First-principles data

r²SCAN run on HgCdSSe (P63mc) finished: cell volume V = 219.3 Å³, number of formula units Z = 2
r²SCAN run on Nb₄WMo (Cmmm) finished: volume of the conventional unit cell = 205.9 Å³, number of formula units Z = 2